| formula | symmetry | case | theory | remark | result | experiment |
|---|---|---|---|---|---|---|
| Rh2Sc4Y | P2_1/m, #11 | - | DFT (r2SCAN) | - | cell volume per atom 21.9 Å3/atom | - |
| Cd3STe2 | Imm2, #44 | -2% biaxial strain parallel to (001) | hybrid DFT (HSE06) | without LO-TO splitting | highest Γ-point phonon frequency 263 cm⁻¹ | - |
| gadolinium oxyselenide | P-3m1, #164 | - | r2SCAN shifted to the HSE06 gap | - | lowest photon energy with direct absorption coefficient α_dir ≥ 1 μm⁻¹ 3.87 eV; calculated absorption onset relative to the band gap 0.67 eV; lowest photon energy with direct absorption coefficient α_dir ≥ 10 μm⁻¹ 4.33 eV; absorption coefficient at 589 nm from direct transitions 0.00 per μm; ideal solar conversion efficiency of a 0.5 micron thick PV cell without phonon-assisted absorption 0.3 % | - |
| Pd8MgY3 | R3m, #160 | - | DFT (r2SCAN) | - | cell volume per atom 18.3 Å3/atom | - |
| Au2CdSiSe2STe | Cm | - | hybrid DFT (HSE06) | - | mean interatomic distance between sulfur and its 3 nearest neighbouring atoms 2.317 Å; mean interatomic distance between selenium and its 3 nearest neighbouring atoms 2.485 Å | - |
| C16H8In2O10 | I4122 | - | r2SCAN+rVV10 | - | energy above the convex hull 179 meV atom⁻¹; energy of cohesion 5.51 eV/atom; ρ 1.31 g cm⁻³ | - |
| VFeBiO5 | P-1, #2 | - | r2SCAN+U shifted to the HSE06 gap | - | refractive index at 50° from [001] at a wavelength of 589 nm 2.33; 589 nm refractive index along an indicatrix axis inclined at 27° to b 2.41; refractive index at 589 nm in a direction 38° from the a axis 2.46 | - |
| FeSbSe | P2_1/c, #14 | As_{Se}, at the chemical potential limit most favorable to the defect | r2SCAN with HSE06 band edges | Its formation energy is below zero at every Fermi level, so either the crystal takes up this defect in bulk, or a competing phase that would limit it isn't listed | formation energy at the VBM for charge state 0 -0.22 eV; formation energy at the VBM for charge state -1 0.52 eV | - |
| PbSb2O6-type calcium metaantimonate | P-31m, #162 | H_{i} | r2SCAN with HSE06 band edges | further charges may be stable | unpaired electron count at charge +1 0.00; unpaired electron count at charge 0 1 | - |
| PbFe3Si2 | P-6m2, #187 | - | BEEF-vdW | - | E_f 0.17 eV/atom | - |
| Ni3Co4 | P6_3/m, #176 | - | DFT (r2SCAN) | - | on-site magnetic moment m_Ni 0.80 μ_B | - |
| PtGeS2Se | C2/m, #12 | neutral S_{Ge}, supercell size: 30 atoms, reference: pure elements | rVV10 | - | formation enthalpy 2.49 eV | - |
| HfZrTi2P2 | I4mm | - | DFT (r2SCAN) | - | P 3p orbital occupancy per atom 3.8; mean energy of the filled phosphorus 3p states measured from the Fermi level -4.46 eV | - |
| IrAg2CsCl8 | P-1, #2 | - | DFT (r2SCAN) | - | mean local plus induced spin moment per Ag atom 0.62 μ_B; mean local plus induced spin moment per Ir atom 0.71 μ_B | - |
| lead zirconate titanate 50/50 | R3m, #160 | V_{Zr}, at the chemical potential limit most favorable to the defect | r2SCAN with HSE06 band edges | - | formation energy with the Fermi level at midgap -0.49 eV | - |
| Fe4YLa3O12 | Pm, #6 | - | r2SCAN+U and HSE06 | signs depend on the cell's orientation | piezoelectric modulus e31 0.10 C/m²; piezoelectric modulus e32 -0.09 C/m²; piezoelectric modulus e33 -0.18 C/m²; piezoelectric modulus e35 -0.04 C/m² | - |
| SnO2–Ga2O3–ZnO glass (75 mol% SnO2, 19 mol% Ga2O3, 6 mol% ZnO) | - | - | r2SCAN+rVV10 | a learned potential made the glass | mass density 6.266 g cm⁻³; Young's modulus E 133.829 GPa; average cation coordination 5.491; mean bond length ⟨d⟩ 2.022 Å; formation energy -1.811 eV/atom | - |
| sulvanite-type NbCu3Te4 | - | - | hybrid DFT (HSE06) | - | E_f -0.43 eV/atom | - |
| Al5Nb6Zr(20-21) surface | P6/mmm, #191 | - | DFT (r2SCAN) | - | work function φ 4.15 eV | - |
| TiNbSbO6 | P-1 | - | DFT (r2SCAN) | - | self-trapped electron level depth 0.72 eV; energy gain on self-trapping of an excess electron 0.28 eV; self-trapping energy E_ST of an electron polaron on a metal or metalloid atom 0.28 eV | - |
| hafnium digermanide | Cmcm, #63 | P at infinite dilution | DFT (r2SCAN) | it replaces Ge | solution energy E_sol at solute saturation 1.33 eV; volume change of the host lattice -1.3 Å³ per solute atom | - |
| Al2GaN3 | Cm, #8 | - | DFT (r2SCAN) | - | ρ 4.27 g cm⁻³; energy above the convex hull of competing phases 6 meV atom⁻¹; energy of cohesion 5.36 eV/atom | - |
| Pt6RhRu2 | C2/m, #12 | - | DFT (r2SCAN) | - | elastic modulus c11 443 GPa; elastic modulus c12 211 GPa; elastic modulus c13 195 GPa; elastic modulus c22 436 GPa; elastic modulus c23 202 GPa; elastic modulus c33 433 GPa | - |
| OsK2Cl4F2 | I4/mmm, #139 | - | hybrid DFT (HSE06) | - | calculated band gap E_g 2.22 eV | - |
| Ti3Ni on amorphous ZrO2 | - | - | r2SCAN with HSE06 band edges | a learned potential made the glass; doubtful | Schottky barrier height for holes 4.22 eV | - |
| W2TlCs3S8 | P-3m1, #164 | - | r2SCAN+rVV10 | - | calculated E_g^dir 2.24 eV; calculated electronic band gap E_g with SOC included 1.97 eV | - |
| MgZr6Zn | P4/mmm | - | DFT (r2SCAN) | metallic, and in good metals electrons carry most of the heat | B/G 1.96; longitudinal elastic wave velocity (v_l) 4.88 km/s; speed of sound (transverse waves) 2.69 km/s; mean acoustic wave velocity 3.00 km/s; T_D 321 K; minimum lattice thermal conductivity 0.74 W m-1 K-1 | - |
| orthorhombic Sr2Ge(001) covered by pyrite-type PdAs2(111) | - | - | r2SCAN+rVV10 with HSE06 band edges | this method failed a lab check: a barrier's change between two metals on one substrate | Schottky barrier height for electrons 0.52 eV; Schottky barrier height for holes 0.26 eV | - |
| Y2K5Si4O13F | P2_1/m, #11 | S_{F} | r2SCAN with HSE06 band edges | - | ZPL energy for electron capture by the 0 charge state 4.08 eV; Franck-Condon shift d_FC for capture of an electron by a center of charge 0 0.95 eV; average phonon energy for electron capture in charge state 0 56 meV; Huang–Rhys factor (lower bound) for electron capture in the 0 charge state 17.0; PL peak position for radiative electron capture by the 0 charge state 3.13 eV | - |
| α-caesium chloride | Pm-3m, #221 | - | r2SCAN+rVV10 | - | G 12.9 GPa; elastic modulus 32.2 GPa; Poisson's ratio 0.25; ρ 4.10 g cm⁻³; incompressibility K 21.2 GPa; universal anisotropy index (5G_V/G_R + K_V/K_R − 6) 0.05 | shear modulus = 10.03 GPa (CsCl type, 298 K, Hill average from single-crystal constants, ultrasonic pulse), Young's modulus = 25 GPa (cubic, 293 K, polycrystal average from single-crystal data), Poisson's ratio = 0.265 (CsCl type, 286 K, Hill average from single-crystal constants, ultrasonic pulse), density = 3.988 g/cm³ (CsCl type), bulk modulus = 18.2 GPa (isothermal, zero pressure) |
| RbNi2Al9 | P6/mmm | - | DFT (r2SCAN) | - | majority-minus-minority spin polarisation of the current 0.00 %; minimum plasma energy ħω_p over all directions 2.88 eV; intraband plasma frequency maximised over crystal directions 4.80 eV; ρλ product 28.1 10⁻¹⁶ Ω m²; ρλ figure of merit along the optimum axis 18.2 10⁻¹⁶ Ω m²; ρ × λ (worst-case axis) 38.5 10⁻¹⁶ Ω m² | - |
| NiBa3O4 | R3c, #161 | - | DFT (r2SCAN) | - | E_f -2.37 eV/atom | - |